Crystal  Space group  Case  Method  Remark  Result
AgTeS<sub>2</sub>O<sub>8</sub>  C2/m  -  r²SCAN+rVV10  -  stiffness matrix element C<sub>44</sub> 19.5 GPa; stiffness matrix element C<sub>55</sub> 10.5 GPa; stiffness matrix element C<sub>66</sub> 13.5 GPa; stiffness matrix element C<sub>15</sub> 6.9 GPa; stiffness matrix element C<sub>25</sub> 7.2 GPa; stiffness matrix element C<sub>35</sub> -0.2 GPa
BaIn(BO<sub>3</sub>)F<sub>2</sub>  P6<sub>3</sub>/m  neutral oxygen vacancy defect (Vac<sub>O</sub>), O-rich  DFT-r2SCAN  -  energy of formation 5.03 eV
NbZn<sub>3</sub>Ga<sub>3</sub>  R-3m  -  DFT-r2SCAN  -  n(Nb 4d) per atom summed over filled states 5.0; occupied Nb 4d band centre relative to E<sub>F</sub> -2.58 eV; n(Zn 3d) per atom summed over filled states 10; occupied Zn 3d band centre relative to E<sub>F</sub> -7.80 eV; n(Ga 4s) per atom summed over filled states 1.1; occupied Ga 4s band centre relative to E<sub>F</sub> -7.12 eV
Ca3Pt8Sb  R3m  -  DFT-r2SCAN  -  ε″ (interband, 3 eV) 15; ε″ (interband, 5 eV) 6.5
SrHf4(AsO4)6  R-3  at 300 K  DFT-r2SCAN  -  constant-volume heat capacity 1.92 MJ/(m³ K)
germylpotassium  P2<sub>1</sub>/m  hydrogen vacancy defect (Vac<sub>H</sub>), site 2e at 0.72 0.25 0.84  r²SCAN with HSE06 band edges  From another starting structure this defect rearranged the whole cell, so a lower form exists, its energies are upper limits, and its levels may be wrong  (1+/0) defect level above the top of the valence band 0.77 eV; (1+/0) defect level below the bottom of the conduction band 2.34 eV; (0/1-) defect level above the top of the valence band 2.20 eV; (0/1-) defect level below the bottom of the conduction band 0.92 eV
Sn<sub>3</sub>PtS<sub>7</sub>Te  R3m  +1% uniaxial strain along [0001]  vdW-DF-C09  -  theoretical smallest direct gap 0.451 eV
BaTeS<sub>2</sub>  Imm2  free carriers (electrons)  r²SCAN+SOC  The undoped crystal's own electrons and holes change the coefficient by 10 μV/K or more up to 10¹⁸ per cm³ at 900 K, and the second set's often at heavier doping and lower temperature too. Those values hang on the gap, and on giving electrons and holes the same relaxation time. r2SCAN usually makes a gap too narrow. HSE06 gives these bands a gap of 1.64 eV  max. power factor/τ (T = 300 K) 8.8 ×10¹⁰ W/(m K² s); max. power factor/τ (T = 600 K) 26 ×10¹⁰ W/(m K² s); max. power factor/τ (T = 900 K) 41 ×10¹⁰ W/(m K² s)